r²SCAN run on LuRu3O9 in P21/m, (010) surface, ending in 0.5 O (out of LuO3) over 2 O, from the bulk band edges finished: surface IP = 6.2 eV
r2SCAN+rVV10 with HSE06 band edges run on NiAl(110) on NaF(110) (rock salt structure) finished: electron barrier height = 2.54 eV
HSE06 run on monoclinic Cl6CuHgTl2 in #12 finished: magnitude of the largest Cu magnetic moment within atomic spheres = 0.64 Bohr magnetons
HISS run on hexagonal AsGe2Ti3Zr3 in #189, (0001) in-plane biaxial strain of -1% finished: V/N = 17 Å³ per atom